DFT results

LDA run on SnGeTe2S2 (space group #5) finished: volume of the conventional unit cell (12 atoms) = 351.7 Å³, volume per atom = 29.31 Å³
HSE06 run on anatase-type ZrO2 (space group #141) finished: unit cell volume (12 atoms) = 170.8 Å³
PBE run on NaBa2Ta3O10 (space group #123) finished: unit-cell volume (16 atoms) = 248.5 Å³
r2SCAN run on LuSc22MoSe24S24 (space group P1) finished: cell volume (Z = 1) = 1570 Å³
r²SCAN+rVV10 run on C19H14FN3O3 (space group #2) finished: cell volume (80 atoms) = 794.4 Å³
r²SCAN+U run on FrW2O6 (space group #141) finished: cell volume (Z = 4) = 555.8 Å³
PET-OMAD-S (machine-learned potential) run on Li2Se (space group #224) finished: volume of the conventional unit cell = 161.3 Å³, number of formula units Z = 2
PET-OMAD-S+D3(BJ) (machine-learned potential) run on In3Al2AsSb4 (space group #5) finished: cell volume V = 595.1 Å³, number of formula units Z = 2
vdW-DF-C09 run on Nb2S3Se (space group #156) finished: volume of the unit cell = 116.8 Å³, number of formula units Z = 1
r2SCAN run on BaGaH5 (space group #186) finished: unit cell volume (14 atoms) = 193.8 Å³
r²SCAN+rVV10 run on EuB2S4 (space group #97) finished: unit-cell volume (14 atoms) = 260.3 Å³
PBEsol run on Na2LiRhCl6 (space group #146) finished: cell volume (hexagonal axes) = 706.9 Å³, number of atoms in the cell = 30
r2SCAN run on La2PdZnAs2O2 (space group P-4m2) finished: volume of the conventional unit cell = 150.4 Å³, number of atoms in the cell = 8, volume per atom = 18.80 Å³
r2SCAN run on Cd2Si2AsSb3 (space group #5) finished: unit cell volume = 458.2 Å³, number of atoms in the cell = 16
r²SCAN+rVV10 run on LaIr2B2 (space group #70) finished: unit cell volume = 608.4 Å³, number of formula units Z = 8, volume per atom = 15.21 Å³
Stillinger-Weber (force field) run on CdHgTe2 (space group #160) finished: cell volume (hexagonal axes) = 406.1 Å³, number of formula units Z = 3
PET-OMAD-S (machine-learned potential) run on MgSiAsP (space group #24) finished: unit cell volume = 351.3 Å³, number of atoms in the cell = 16
SevenNet-0 (machine-learned potential) run on Zn4Sn2SiGeO12 (space group #146) finished: cell volume (hexagonal axes, 60 atoms) = 630.9 Å³
r2SCAN run on SrHfSb2 (space group R-3m) finished: conventional cell volume (hexagonal axes, Z = 3) = 361.0 Å³
SevenNet-l3i5 (machine-learned potential) run on Al8C5 (space group #166) finished: conventional cell volume (hexagonal axes, Z = 3) = 512.3 Å³, volume per atom = 13.14 Å³
WC run on Mo4InC2As (space group P-6m2) finished: unit cell volume (Z = 1) = 110.6 Å³
r2SCAN run on Pb3Si5 (space group #25) finished: unit cell volume = 214.8 Å³, number of formula units Z = 1
SevenNet-l3i5 (machine-learned potential) run on HfZrCN (space group #8) finished: unit-cell volume (Z = 2) = 99.47 Å³
r²SCAN+rVV10 run on NiSeS (space group #87) finished: volume of the conventional unit cell (Z = 8) = 454.1 Å³
r2SCAN run on Sr2Ni4Sn3Sb (space group #115) finished: conventional cell volume = 207.7 Å³, number of atoms in the cell = 10, volume per atom = 20.77 Å³
PBEsol run on LiMgAuSn (space group #216) finished: cell volume V = 288.1 Å³, number of atoms in the cell = 16
r²SCAN+rVV10 run on C13H15N3O2S (space group P-1) finished: cell volume V = 631.0 Å³, number of atoms in the cell = 68
r2SCAN run on SrGa2TiO6 (space group #155) finished: volume of the conventional unit cell (hexagonal axes, Z = 3) = 330.8 Å³
PET-OMAD-S+D3(BJ) (machine-learned potential) run on Pb2ZrTiO6 (space group #99) finished: unit cell volume = 130.5 Å³, number of atoms in the cell = 10
PBE run on TiPdAgSi (space group #216) finished: unit cell volume (Z = 4) = 249.3 Å³
r2SCAN run on SrCaGe (space group #62) finished: unit cell volume (Z = 4) = 366.2 Å³
MACE-MPA-0 (machine-learned potential) run on AuAgTe4 (space group P2/c) finished: unit cell volume = 355.4 Å³, number of atoms in the cell = 12